Calculated properties

We ran HSE06 with spin–orbit coupling on a ZnxMg1−xSe (x = 0.875)/Ge heterostructure on Ge(110) and found that its valence-band edge of Zn0.875Mg0.125Se above that of Ge is -1.652 eV, its theoretical bandgap of Zn0.875Mg0.125Se is 2.425 eV and its theoretical bandgap of Ge is 0.716 eV.

We ran HSE06 with spin–orbit coupling on an In0.1875Al0.5Ga0.3125N/GaN heterostructure on ZnO(0001) (remark: this method failed a lab check: barrier for holes) and found that its valence-band edge of In0.1875Al0.5Ga0.3125N above that of GaN is -0.206 eV.

We ran a dielectric-dependent hybrid with spin–orbit coupling on SrZrO3/LaIn0.75Lu0.25O3 on Ba0.5Pb0.5SnO3(001) and found that its valence-band edge of SrZrO3 above that of LaIn0.75Lu0.25O3 is -0.787 eV, its theoretical bandgap of SrZrO3 is 5.927 eV and its theoretical bandgap of LaIn0.75Lu0.25O3 is 5.188 eV.

When a Ge/In0.5625Al0.4375As0.375P0.625 heterostructure on Ge(110) is calculated with HSE06 with spin–orbit coupling, the valence-band edge of Ge above that of In0.5625Al0.4375As0.375P0.625 is 0.894 eV, the theoretical bandgap of Ge is 0.716 eV and the theoretical bandgap of In0.5625Al0.4375As0.375P0.625 is 1.73 eV.

We ran a dielectric-dependent hybrid with spin–orbit coupling on a SrSnxTi1−xO3 (x = 0.25)/KTaO3 heterostructure on SrTiO3(001) and found that its valence-band edge of SrSn0.25Ti0.75O3 above that of KTaO3 is 0.233 eV, its theoretical bandgap of SrSn0.25Ti0.75O3 is 3.81 eV and its theoretical bandgap of KTaO3 is 3.85 eV.

When a LaLuO3/SrHfO3 heterostructure on SrHfO3(001) is calculated with a dielectric-dependent hybrid with spin–orbit coupling, the valence-band edge of LaLuO3 above that of SrHfO3 is 0.858 eV, the theoretical bandgap of LaLuO3 is 6.587 eV and the theoretical bandgap of SrHfO3 is 6.437 eV.

We ran a dielectric-dependent hybrid with spin–orbit coupling on a β-(InxGa1−x)2O3 (x = 0.125)/β-Al0.25In0.5Ga1.25O3 heterostructure on β-Al0.5In0.5GaO3(010) (remark: this method failed a lab check: barrier for holes) and found that its valence-band edge of β-In0.25Ga1.75O3 above that of β-Al0.25In0.5Ga1.25O3 is -0.130 eV.

When a GaAs1−xPx (x = 0.25)/Ge1−xSnx (x = 0.03125) heterostructure on Ge(110) is calculated with HSE06 with spin–orbit coupling, the valence-band edge of GaAs0.75P0.25 above that of Ge0.96875Sn0.03125 is -0.732 eV, the theoretical bandgap of GaAs0.75P0.25 is 1.472 eV and the theoretical bandgap of Ge0.96875Sn0.03125 is 0.579 eV.

We ran HSE06 with spin–orbit coupling on GaAs/Ge on GaAs(110) and found that its valence-band edge of GaAs above that of Ge is -0.583 eV, its theoretical bandgap of GaAs is 1.304 eV and its theoretical bandgap of Ge is 0.711 eV. As measured, the interface of GaAs with Ge has a valence band offset of 0.54 eV (in size, (100) face, Ge grown on (1x1)As GaAs at 425 C, XPS).

When a GaP1−xSbx (x = 0.25)/In0.125Al0.8125Ga0.0625As0.625P0.25Sb0.125 heterostructure on GaAs(001) is calculated with HSE06 with spin–orbit coupling, the valence-band edge of GaP0.75Sb0.25 above that of In0.125Al0.8125Ga0.0625As0.625P0.25Sb0.125 is 0.347 eV, the theoretical bandgap of GaP0.75Sb0.25 is 1.469 eV and the theoretical bandgap of In0.125Al0.8125Ga0.0625As0.625P0.25Sb0.125 is 1.669 eV.

We ran a dielectric-dependent hybrid with spin–orbit coupling on β-Al0.5Ga1.5O3/β-Al1.25In0.25Ga0.5O3 on β-Al1.25In0.25Ga0.5O3(−201) (remark: this method failed a lab check: barrier for holes) and found that its valence-band edge of β-Al0.5Ga1.5O3 above that of β-Al1.25In0.25Ga0.5O3 is 0.058 eV.

We ran HSE06 with spin–orbit coupling on GaAs0.8125P0.1875/Ge on Ge(110) and found that its valence-band edge of GaAs0.8125P0.1875 above that of Ge is -0.645 eV, its theoretical bandgap of GaAs0.8125P0.1875 is 1.440 eV and its theoretical bandgap of Ge is 0.716 eV.

We ran HSE06 with spin–orbit coupling on an InxGa1−xAs (x = 0.5)/HgxCd1−xS (x = 0.5) heterostructure on In0.5Ga0.5As(110) and found that its valence-band edge of In0.5Ga0.5As above that of Hg0.5Cd0.5S is 0.859 eV, its theoretical bandgap of In0.5Ga0.5As is 0.680 eV and its theoretical bandgap of Hg0.5Cd0.5S is 1.157 eV.

We ran HSE06 with spin–orbit coupling on a Zn0.375Cd0.625S0.6875Te0.3125/InP heterostructure on InP(110) and found that its valence-band edge of Zn0.375Cd0.625S0.6875Te0.3125 above that of InP is -0.106 eV, its theoretical bandgap of Zn0.375Cd0.625S0.6875Te0.3125 is 1.497 eV and its theoretical bandgap of InP is 1.384 eV.

We ran a dielectric-dependent hybrid with spin–orbit coupling on a NaTaO3/KNbO3 heterostructure on KNbO3(001) and found that its valence-band edge of NaTaO3 above that of KNbO3 is -0.194 eV, its theoretical bandgap of NaTaO3 is 4.049 eV and its theoretical bandgap of KNbO3 is 2.889 eV.

When a β-AlInxGa1−xO3 (x = 0.25)/β-(InxGa1−x)2O3 (x = 0.125) heterostructure on β-Ga2O3(−201) is calculated with a dielectric-dependent hybrid with spin–orbit coupling (remark: this method failed a lab check: barrier for holes), the valence-band edge of β-AlIn0.25Ga0.75O3 above that of β-In0.25Ga1.75O3 is -0.215 eV.

We ran a dielectric-dependent hybrid with spin–orbit coupling on a LaScxIn1−xO3 (x = 0.75)/BaSnxTi1−xO3 (x = 0.25) heterostructure on NdScO3(001) and found that its valence-band edge of LaSc0.75In0.25O3 above that of BaSn0.25Ti0.75O3 is -0.0523 eV, its theoretical bandgap of LaSc0.75In0.25O3 is 6.43 eV and its theoretical bandgap of BaSn0.25Ti0.75O3 is 3.49 eV.

When GaAs/MgSe on In0.32Ga0.68As(110) is calculated with HSE06 with spin–orbit coupling, the valence-band edge of GaAs above that of MgSe is 1.89 eV, the theoretical bandgap of GaAs is 0.841 eV and the theoretical bandgap of MgSe is 3.50 eV.

When a β-Al1.5In0.25Ga0.25O3/β-(AlxGa1−x)2O3 (x = 0.25) heterostructure on β-Al0.5Ga1.5O3(−201) is calculated with a dielectric-dependent hybrid with spin–orbit coupling (remark: this method failed a lab check: barrier for holes), the valence-band edge of β-Al1.5In0.25Ga0.25O3 above that of β-Al0.5Ga1.5O3 is -0.112 eV.

We ran a dielectric-dependent hybrid with spin–orbit coupling on β-Al0.25Ga1.75O3/β-Al0.5In0.25Ga1.25O3 on β-Al0.25Ga1.75O3(010) (remark: this method failed a lab check: barrier for holes) and found that its valence-band edge of β-Al0.25Ga1.75O3 above that of β-Al0.5In0.25Ga1.25O3 is -0.098 eV.

We ran HSE06 with spin–orbit coupling on a HgxMg1−xSe (x = 0.5)/In0.5625Al0.4375As0.5P0.1875Sb0.3125 heterostructure on GaSb(110) and found that its valence-band edge of Hg0.5Mg0.5Se above that of In0.5625Al0.4375As0.5P0.1875Sb0.3125 is -0.919 eV, its theoretical bandgap of Hg0.5Mg0.5Se is 1.327 eV and its theoretical bandgap of In0.5625Al0.4375As0.5P0.1875Sb0.3125 is 0.844 eV.

When an InAs/HgxCd1−xSe (x = 0.0625) heterostructure on GaSb(110) is calculated with HSE06 with spin–orbit coupling, the valence-band edge of InAs above that of Hg0.0625Cd0.9375Se is 0.745 eV, the theoretical bandgap of InAs is 0.253 eV and the theoretical bandgap of Hg0.0625Cd0.9375Se is 1.262 eV.

When a LaScO3/PbZrxTi1−xO3 (x = 0.5) heterostructure on PbZr0.5Ti0.5O3(001) is calculated with a dielectric-dependent hybrid with spin–orbit coupling, the valence-band edge of LaScO3 above that of PbZr0.5Ti0.5O3 is -0.988 eV, the theoretical bandgap of LaScO3 is 6.184 eV and the theoretical bandgap of PbZr0.5Ti0.5O3 is 3.160 eV.

When a β-(AlxGa1−x)2O3 (x = 0.25)/β-(AlxGa1−x)2O3 (x = 0.625) heterostructure on β-Al1.25Ga0.75O3(010) is calculated with a dielectric-dependent hybrid with spin–orbit coupling (remark: this method failed a lab check: barrier for holes), the valence-band edge of β-Al0.5Ga1.5O3 above that of β-Al1.25Ga0.75O3 is 0.153 eV.